Computed values

Formula; Space group; Case; Functional; Hole mobility from full matrix elements, along the best axis [cm²/(V s)]; Weighted hole mobility, the mobility times the density-of-states mass to the power 3/2 [cm²/(V s)]; Momentum relaxation time of holes [fs]; Size of the Seebeck coefficient with 10¹⁸ holes per cm³, by that model [μV/K]; Acoustic phonons' share of the holes' resistance, to the nearest 5% [%]; Holes' density-of-states mass on HSE06's bands [mₑ]
LiZrPtIn; F-43m; carriers: holes; PBEsol, with HSE06's band energies; 41; 390; 21; 640; 0.00; 4.54